According to derived from HSE06, and from the study of self-trapping (r2SCAN, with the carrier's self-interaction removed), with any spin-orbit correction, Ga2BaO4 (#173) has a calculated band gap, with any spin-orbit shift, less the depth of the self-trapped hole's level of 2.74 eV.
At the derived from HSE06, and from the study of self-trapping (r2SCAN, with the carrier's self-interaction removed), with any spin-orbit correction level, K4Ga2O7 (#5) shows a calculated band gap, with any spin-orbit shift, less the depth of the self-trapped hole's level of 1.17 eV.
According to derived from HSE06, and from the study of self-trapping (r2SCAN+rVV10, with the carrier's self-interaction removed), with any spin-orbit correction, Na17Li3H2(CH3)2(CN2)8 (#1) has a calculated band gap, with any spin-orbit shift, less the depth of the self-trapped hole's level of 1.90 eV.
According to derived from HSE06, and from the study of self-trapping (r2SCAN+rVV10, with the carrier's self-interaction removed), with any spin-orbit correction, ScLi3Cl6 (#193) has a calculated band gap, with any spin-orbit shift, less the depth of the self-trapped hole's level of 2.24 eV.